## HfSnS₄ [P3̄m1, no. 164]
r2SCAN+rVV10 results
volume of the unit cell (Z = 1): 136.3 Å³
volume per atom: 22.72 Å³

## V2Rh [I4/mmm]
DFT (r2SCAN) results
volume of the unit cell: 80.46 Å³
number of formula units Z: 2
volume per atom: 13.41 Å³

## Ru2TiGe [Fm-3m]
DFT-PBEsol results
volume of the unit cell: 217.4 Å³
number of formula units Z: 4

## Ga3Al3NSb5 [Pmm2]
DFT (LDA) results
volume of the unit cell (Z = 1): 300.0 Å³

## Rb₄PBr [P6̄m2, no. 187]
PBE+D3(BJ) results
volume of the unit cell: 222.5 Å³
number of formula units Z: 1

## InGaS₂Se [Cmc2₁, no. 36]
rev-vdW-DF2 results
volume of the unit cell (Z = 4): 472.6 Å³

## TiIrCu₄ [F4̄3m, no. 216]
PET-OMAD-S (machine-learned potential) results
volume of the unit cell (24 atoms): 294.5 Å³

## In₈As₇Sb [R3, no. 146]
SevenNet-0 (machine-learned potential) results
volume of the unit cell (hexagonal axes): 1330 Å³
number of formula units Z: 3

## Li2CdSiSe2Te2 [Fmm2]
SG4 results
volume of the unit cell (32 atoms): 843.0 Å³
volume per atom: 26.34 Å³

## Zn3CdGa2N2O4 [P1]
DFT-PBEsol results
volume of the unit cell: 148.0 Å³
number of formula units Z: 1
volume per atom: 12.33 Å³

## Tl₂SbBr [P6̄m2, no. 187]
rev-vdW-DF2 results
volume of the unit cell (Z = 2): 341.4 Å³
volume per atom: 42.67 Å³

## Mo₂CoAs₃ [Pnma, no. 62]
r2SCAN+rVV10 results
volume of the unit cell (24 atoms): 367.7 Å³

## Ca₂Mn₂P₂N [C2/m, no. 12]
DFT-PBEsol results
volume of the unit cell: 211.5 Å³
number of atoms in the cell: 14
volume per atom: 15.11 Å³

## Cd₂Si₂PSbAs₂ [C2, no. 5]
MACE-MPA-0 (machine-learned potential) results
volume of the unit cell: 404.8 Å³
number of formula units Z: 2
volume per atom: 25.30 Å³

## Nb₂Se₃ [P2₁/m, no. 11]
DFT-PBEsol results
volume of the unit cell (Z = 2): 195.2 Å³

## AuCu₂PSe₄ [I4̄2m, no. 121]
HSEsol results
volume of the unit cell: 335.8 Å³
number of formula units Z: 2
volume per atom: 20.99 Å³